| Formula | Space group | Functional | λ (r2SCAN, 0.1 holes/atom) | ω_log (r2SCAN, 0.1 holes/atom) [meV] | Anisotropic Tc at a doping of 0.1 holes per atom (r2SCAN) [K] | r2SCAN Tc for p-type doping of 0.1 holes per atom [K] |
|---|---|---|---|---|---|---|
| monoclinic HgAg₂GeSe₂S₂ | C2, #5 | r²SCAN | 0.60 | 5.7 | 1.3 | 1.2 |